| Compound | Space group | Method | Result |
|---|---|---|---|
| InGa₃AsBi₃ | R3m, #160 | PBEsol | cell volume (hexagonal axes, Z = 3) 740.5 Å³; volume per atom 30.86 Å³ |
| chalcopyrite silver gallium telluride | - | PET-OMat-S (machine-learned potential) | unit cell volume (16 atoms) 507.5 Å³ |
| IrGe | Pnma | r2SCAN-L | volume of the unit cell (Z = 4) 128.0 Å³; volume per atom 16.00 Å³ |
| PoS₂ | P1̄, #2 | HSE06+D3(BJ) | conventional cell volume 74.86 Å³; number of formula units Z 1; volume per atom 24.95 Å³ |
| sodium potassium iodide Na₄KI₅ | Immm, #71 | HSE06 | cell volume (20 atoms) 730.0 Å³ |
| AlGa₂B₃N₃As₃ | P6̄2m, #189 | optB88-vdW | unit cell volume 198.2 Å³; number of formula units Z 1 |
| hafnium silicate (HfSiO₄) | P4̄m2, #115 | PBEsol | cell volume 59.15 Å³; number of atoms in the cell 6 |
| Al₄SeS₃ | Pm, #6 | r2SCAN | unit-cell volume (8 atoms) 191.6 Å³ |
| Ti2N | P63/mmc | HSE12s+SOC | cell volume (Z = 2) 74.39 Å³ |
| TaNbCo₄Al₆ intermetallic | I4/mmm, #139 | HSE06 | cell volume 308.8 Å³; number of formula units Z 2 |
| orthorhombic perovskite samarium orthoferrite | - | vdW-DF-cx | unit cell volume 229.6 Å³; number of formula units Z 4 |
| NaPbOBr | P4/nmm | r2SCAN+rVV10 | unit-cell volume 189.4 Å³; number of formula units Z 2 |
| ZnCd₃Ta₂Pd₁₈ intermetallic | I4mm, #107 | PBEsol | unit-cell volume (48 atoms) 725.6 Å³ |
| carbon dioxide (CO₂) | R3̄m, #166 | PBEsol+D4 | unit cell volume (hexagonal axes, 9 atoms) 138.4 Å³ |
| KCa₉ intermetallic | R3̄m, #166 | r2SCAN | volume of the unit cell (hexagonal axes, 30 atoms) 1353 Å³ |
| Li₂CaB₆Te₂ | Aea2, #41 | r2SCAN+rVV10 | volume of the unit cell (Z = 4) 707.5 Å³; volume per atom 16.08 Å³ |
| PdCl2 | Immm | r2SCAN+rVV10 | volume of the unit cell 137.8 Å³; number of atoms in the cell 6 |
| cobalt metagermanate (CoGeO₃) | Fdd2, #43 | r2SCAN+U | unit cell volume (Z = 16) 843.2 Å³ |
| CoGe2 | P-3m1 | PBE | unit cell volume (3 atoms) 44.50 Å³ |
| copper gallium chloride Cu₂GaCl₆ | C2/m, #12 | r2SCAN+U+rVV10 | unit cell volume 864.0 Å³; number of formula units Z 4; volume per atom 24.00 Å³ |
| scandium zirconium hydride ScZrH₆ | Pm3̄, #200 | r2SCAN | volume of the conventional unit cell 55.84 Å³; number of formula units Z 1; volume per atom 6.980 Å³ |
| tungsten molybdenum nitride W₂MoN₃ | Immm, #71 | LDA | volume of the conventional unit cell 117.2 Å³; number of formula units Z 2; volume per atom 9.765 Å³ |
| half-Heusler HfPdSn | - | BEEF-vdW | unit cell volume (Z = 4) 260.6 Å³ |
| NiTeO₃·H₂O | Ama2, #40 | r2SCAN+U | unit cell volume (Z = 4) 381.4 Å³ |